Formula	Symmetry	Theory	Result
EuGe2-type CaSi2	P-3m1	DFT (PBE)	cell volume V (3 atoms) 64.79 Å³
trigonal InGaAlP₃	P3m1, #156	DFT (PBEsol)	volume of the conventional unit cell 132.5 Å³; number of formula units Z 1; volume per atom 22.09 Å³